Simulation summary

r2SCAN predicts that Ba2Zn2SnSi [P-6m2] has an imaginary part of the dielectric constant due to interband transitions at 0.5 eV of 10, an imaginary part of the dielectric constant due to interband transitions at 0.75 eV of 11, an imaginary part of the dielectric constant due to interband transitions at 1 eV of 7.9, an imaginary part of the dielectric constant due to interband transitions at 1.25 eV of 23, an imaginary part of the dielectric constant due to interband transitions at 1.5 eV of 18 and an imaginary part of the dielectric constant due to interband transitions at 2 eV of 12.
r2SCAN predicts that SnNb3Se6 [P6322] has an imaginary part of the dielectric constant due to interband transitions at 3 eV of 13 and an imaginary part of the dielectric constant due to interband transitions at 5 eV of 11.
r2SCAN gives Ca5CuZn4 [P4/mmm] an imaginary part of the dielectric constant due to interband transitions at 3 eV of 6.4 and an imaginary part of the dielectric constant due to interband transitions at 5 eV of 3.9.
r2SCAN gives Y2HfN3 [P-3m1] an imaginary part of the dielectric constant due to interband transitions at 0.5 eV of 17, an imaginary part of the dielectric constant due to interband transitions at 0.75 eV of 3.6, an imaginary part of the dielectric constant due to interband transitions at 1 eV of 1.5, an imaginary part of the dielectric constant due to interband transitions at 1.25 eV of 0.79, an imaginary part of the dielectric constant due to interband transitions at 1.5 eV of 0.53 and an imaginary part of the dielectric constant due to interband transitions at 2 eV of 0.35.
r²SCAN+rVV10 gives Bi4Pt3RhSr2 [P-4m2, No. 115] an imaginary part of the dielectric constant due to interband transitions at 3 eV of 10 and an imaginary part of the dielectric constant due to interband transitions at 5 eV of 8.4.
r2SCAN predicts that AgHfZn11 [C2/m, No. 12] has an imaginary part of the dielectric constant due to interband transitions at 3 eV of 24 and an imaginary part of the dielectric constant due to interband transitions at 5 eV of 5.1.
r2SCAN gives CuMnZn2 [Fm-3m, No. 225] an imaginary part of the dielectric constant due to interband transitions at 3 eV of 9.0 and an imaginary part of the dielectric constant due to interband transitions at 5 eV of 10.
r2SCAN gives Ga3LaMg [I-4m2, No. 119] an imaginary part of the dielectric constant due to interband transitions at 3 eV of 20 and an imaginary part of the dielectric constant due to interband transitions at 5 eV of 6.8.
r2SCAN predicts that InPt3 [I4/mmm, No. 139] has an imaginary part of the dielectric constant due to interband transitions at 0.5 eV of 57, an imaginary part of the dielectric constant due to interband transitions at 0.75 eV of 54, an imaginary part of the dielectric constant due to interband transitions at 1 eV of 58, an imaginary part of the dielectric constant due to interband transitions at 1.25 eV of 45, an imaginary part of the dielectric constant due to interband transitions at 1.5 eV of 41 and an imaginary part of the dielectric constant due to interband transitions at 2 eV of 31.
r2SCAN predicts that Ni9Al2Sn [P4/mmm] has an imaginary part of the dielectric constant due to interband transitions at 3 eV of 8.7 and an imaginary part of the dielectric constant due to interband transitions at 5 eV of 7.6.
r2SCAN gives TiV2W [P4/mmm] an imaginary part of the dielectric constant due to interband transitions at 0.5 eV of 70, an imaginary part of the dielectric constant due to interband transitions at 0.75 eV of 51, an imaginary part of the dielectric constant due to interband transitions at 1 eV of 36, an imaginary part of the dielectric constant due to interband transitions at 1.25 eV of 23, an imaginary part of the dielectric constant due to interband transitions at 1.5 eV of 21 and an imaginary part of the dielectric constant due to interband transitions at 2 eV of 20.
r2SCAN predicts that Al2Au2BaCa [P-3m1, No. 164] has an imaginary part of the dielectric constant due to interband transitions at 3 eV of 4.4 and an imaginary part of the dielectric constant due to interband transitions at 5 eV of 5.3.